Calculated properties

* Ta2CoRu3 (space group R-3m): vdW-DF-C09 (remark: doubtful: it includes the strain energy of another functional's geometry) energy of mixing from TaCo2 and TaRu2 in the Fd-3m structure -10.57 meV/atom